Simulation summary

[r²SCAN+rVV10] monoclinic CdKPS4 in P2_1/m: electron mass (along b) = 0.43 m_e, electron mass (at 14° from [10−1]) = 1.1 m_e, electron mass (at 3° from [101]) = 3.8 m_e
[G₀W₀@PBE] monoclinic KP3Si2 in C2/c, on the r2SCAN structure: calculated band gap = 1.86 eV
[DFT (r2SCAN)] trigonal Ba3LiO9Re2 in P-3m1: net moment = 0.00 μB per atom
[DFT (r2SCAN)] trigonal CaCuF6Sr in P-31c (remark: has imaginary modes): most imaginary phonon frequency = -97 cm-1, highest phonon frequency = 524 cm-1, highest longitudinal phonon frequency at gamma = 524 cm-1
[DFT (r2SCAN)] tetragonal CdMgSb4Sn2 in I-4: lowest optical phonon at the zone centre (negative if imaginary) = 40.11 cm⁻¹
[HISS] Pd2PtSn in P4/mmm, -1.5% biaxial strain in the (001) plane (remark: without LO-TO splitting): top optical phonon = 216 cm⁻¹
[r²SCAN+rVV10] leiteite (zinc metaarsenite), at 300 K: median free path (heat carriers) = 27 nm, median speed (heat carriers) = 1.9 km/s, median lifetime (heat carriers) = 14 ps
[hybrid DFT (HSE06)] orthorhombic AsBBaF10 in Pnma: electronic permittivity = 1.87, refractive index = 1.37, birefringence = 0.004, reflectance below the gap = 0.024, electronic polarisability = 10.7 Å³ per formula unit
[hybrid DFT (HSE06)] cubic Cu3F12LaLi4 in Im-3: sizes of the largest moments within atomic spheres (Cu) = 0.57 μB
[DFT (r2SCAN)] tetragonal AgGe2LaNi in I-4m2: unscreened plasma energy of free electrons = 4.89 eV, least unscreened plasma energy over polarisations = 4.27 eV, lowest plasmon = 13.95 eV, sunlight absorbed by an opaque piece = 48 %, daylight through a 10 nm film = 29 %, width of hyperbolic range = 0.00 eV
[DFT (r2SCAN)] orthorhombic Au6LaZn6 in Immm: states at the Fermi level per eV per atom of its element (La 5d) = 0.78, states at the Fermi level per eV per atom of its element (La 4f) = 0.073, states at the Fermi level per eV per atom of its element (Au 5d) = 0.062, states at the Fermi level per eV per atom of its element (Zn 3d) = 0.007
[hybrid DFT (HSE06)] Al50N50 glass, Hf(Al) defect, mean over sites (remark: this method missed its lab check in oxides; a learned potential made the glass): vertical level above valence band (charge 0 to +1) = 1.85 eV, vertical level below conduction band (charge 0 to +1) = 1.68 eV
[r²SCAN+rVV10] Cs2LiP in Cmcm: mean Bader basin volume (Cs) = 39.0 Å³, mean Bader basin volume (Li) = 4.6 Å³, mean Bader basin volume (P) = 54.7 Å³
[r²SCAN+rVV10] orthorhombic GST-124 in Pbam, sheet, 2 layers: surface electron affinity = 3.96 eV
[r²SCAN with HSE06 band edges] Ba3Ni/amorphous HfSiO4 gate stack (remark: a learned potential made the glass; doubtful): hole barrier = 5.184 eV
[r²SCAN+rVV10] trigonal Ag2Ba3P4Zn2 in P-3m1: field gradient Vzz (Ag) = 26.6 ×10²¹ V/m², field gradient's asymmetry (Ag) = 0.00, field gradient Vzz (Zn) = -2.38 ×10²¹ V/m², field gradient's asymmetry (Zn) = 0.00, quadrupole coupling size (Zn) = 7.02 MHz, highest NQR line (Zn) = 2.10 MHz
[hybrid DFT (HSE06)] germanium, Sn(Ge)-In(Ge) pair: binding energy (positive if they attract) (In_Ge(-1) + Sn_Ge(0) → In_Ge–Sn_Ge(-1)) = -0.16 eV
[r²SCAN+U] triclinic FeHO14P4Ra2 in P1: energy above hull = 0.0 meV/atom, density = 4.82 g/cm³, formation energy with spin-orbit coupling = -2.616 eV/atom
[r²SCAN with HSE06 band edges] orthorhombic potassium metatitanate in Cmcm, Ba(K) defect (remark: further charges may be stable): transition level above valence band (+1/0) = 4.19 eV, transition level below conduction band (+1/0) = 1.00 eV
[DFT (r2SCAN)] tetragonal ordered Mg2.5Zn0.5Sn2 in P4/mmm: electrons per atom (filled shells, Zn 3d) = 10, band centre from the Fermi level (filled shells, Zn 3d) = -7.53 eV, electrons per atom (filled shells, Sn 5s) = 1.8, band centre from the Fermi level (filled shells, Sn 5s) = -7.18 eV, electrons per atom (filled shells, Sn 5p) = 3.4, band centre from the Fermi level (filled shells, Sn 5p) = -3.01 eV
[r²SCAN+rVV10] Bi9Te in R3m: mean ε2 of the transitions between bands from 800 to 2500 nm = 75.1, mean absorption of a small sphere in water from 700 to 1350 nm = 1.7 μm² per μm³, mean absorption of a small sphere in water from 400 to 700 nm = 6.9 μm² per μm³
[DFT (r2SCAN)] tetragonal LaSi8Sr3 in P-4m2: electrons per atom (filled shells, La 5d) = 2.3, band centre from the Fermi level (filled shells, La 5d) = -2.62 eV, electrons per atom (filled shells, La 4f) = 0.2, band centre from the Fermi level (filled shells, La 4f) = -1.57 eV, electrons per atom (filled shells, Si 3p) = 3.1, band centre from the Fermi level (filled shells, Si 3p) = -3.40 eV
[r²SCAN+SOC] AgCd2AlSe4 in I-42m, electrons: Seebeck coefficient at 300 K (doping 1e+18 per cm³) = -241 μV/K, Seebeck coefficient at 300 K (doping 1e+19 per cm³) = -86 μV/K, Seebeck coefficient at 300 K (doping 1e+20 per cm³) = -24 μV/K
[DFT (r2SCAN)] LaMgRh2Ga2 in P-3m1 (remark: metallic, and in good metals electrons carry most of the heat): bulk over shear modulus = 2.26, longitudinal sound speed = 4.67 km/s, transverse sound speed = 2.46 km/s, mean sound speed = 2.75 km/s, Debye temperature = 307 K, minimum lattice thermal conductivity = 0.75 W/(m K)
[r²SCAN+rVV10] hexagonal V2AlC(0001) deposited on rhombohedral Bi2Te3(0001): shortest distance across = 2.59 Å
[r²SCAN+rVV10] RuAl6 in Cmcm, Hg substituting for Al (site 3 of 3), 1 in 24: substitution energy = 0.97 eV
[r²SCAN+rVV10] monoclinic C4H17B11 in P2_1/m: mean electron mass = 4.20 electron masses
[r²SCAN with HSE06 band edges] orthorhombic indium orthovanadate, Sn(In) defect, in the growth that favours it most: formation energy with Fermi level in mid gap = -0.32 eV
[PBEsol+DMFT] monoclinic Mg2Mo3O8 in C2/m: largest lasting moment of a d shell in the paramagnet = 0.251 μB, largest instantaneous moment of a d shell = 1.619 μB, mass enhancement of the quasiparticles = 1.221
[DFT (r2SCAN)] orthorhombic ordered Hf1.5Zr0.5Ga (001) surface in Fmm2, 2 Hf termination above Zr: work function = 3.57 eV
[rVV10] orthorhombic silicon(IV) selenide in Ibam, at 6 GPa: lowest optical phonon at the zone centre (negative if imaginary) = 92.86 cm⁻¹
[DFT (r2SCAN)] CrMo2S4 in C2/c: log moment slope with log volume = 0.85, hydrostatic bulk modulus = 92.6 GPa